Ga2AlN3 (No. 31) by HSE06 hybrid DFT → cell volume V 132.5 Å³, number of formula units Z 2
RuGa2 (No. 225) by r2SCAN+rVV10 → unit cell volume 196.9 Å³, number of atoms in the cell 12
NaPtAsSeS (No. 4) by rev-vdW-DF2 → unit cell volume 232.6 Å³, number of formula units Z 2
Cd2HgS2Se (No. 8) by DFT (PBE) → unit-cell volume 331.5 Å³, number of atoms in the cell 12, volume per atom 27.62 Å³
ThPt2Al2 (No. 129) by r2SCAN meta-GGA → cell volume (10 atoms) 189.5 Å³
Cr2CuAu (No. 123) by DFT (PBE) → unit cell volume 57.32 Å³, number of formula units Z 1, volume per atom 14.33 Å³
K3LiFeH6 (No. 166) by r2SCAN meta-GGA → unit cell volume (hexagonal axes) 512.8 Å³, number of formula units Z 3, volume per atom 15.54 Å³
Pt2PbSi2 (P63/mmc) by BEEF-vdW → cell volume V (Z = 2) 199.4 Å³
Ta5TiIn2 (No. 139) by HSE06 hybrid DFT → cell volume (Z = 2) 296.6 Å³
YCuAs2 (No. 129) by DFT (PBE) → unit cell volume (8 atoms) 151.4 Å³
Ba3SeF3 (No. 148) by r2SCAN+rVV10 → unit cell volume (hexagonal axes, 42 atoms) 1155 Å³, volume per atom 27.51 Å³
LiMgH3 (No. 161) by DFT (PBEsol) → unit cell volume (hexagonal axes) 275.9 Å³, number of atoms in the cell 30, volume per atom 9.196 Å³
NbZrO4 (No. 125) by DFT (PBE) → unit cell volume (Z = 2) 135.2 Å³
MgHgTe2 (P3m1) by PET-MAD-S 1.6 (machine-learned potential) → unit cell volume (4 atoms) 138.8 Å³
HfSiC2 (No. 31) by r2SCAN meta-GGA → conventional cell volume 91.29 Å³, number of atoms in the cell 8
Ag2AlGaSe2Te2 (No. 5) by r2SCAN+D3(BJ)-ATM → cell volume 436.1 Å³, number of formula units Z 2
ordered GaSe0.5S0.5 (No. 10) by MACE-MPA-0+D3(BJ) (machine-learned potential) → volume of the unit cell (8 atoms) 188.2 Å³, volume per atom 23.53 Å³
Rb2TlI3 (No. 71) by PET-OMat-S (machine-learned potential) → cell volume (Z = 2) 600.0 Å³, volume per atom 50.00 Å³
Ge3O4F4 (No. 4) by r2SCAN+rVV10 → volume of the conventional unit cell (Z = 4) 480.0 Å³
MgAuF5 (P-1) by HSE06 hybrid DFT → volume of the unit cell (7 atoms) 100.4 Å³, volume per atom 14.34 Å³
Ca3SbN (Pm-3m) by r2SCAN+rVV10 → volume of the conventional unit cell 112.6 Å³, number of atoms in the cell 5, volume per atom 22.52 Å³
Mn3TiN3 (No. 129) by r2SCAN meta-GGA → volume of the conventional unit cell 573.4 Å³, number of formula units Z 8
Sc4Pd2In5 (Pbam) by r2SCAN meta-GGA → volume of the unit cell 465.7 Å³, number of atoms in the cell 22, volume per atom 21.17 Å³
Ruddlesden-Popper distrontium titanate by DFT (PBE) → unit cell volume 196.9 Å³, number of atoms in the cell 14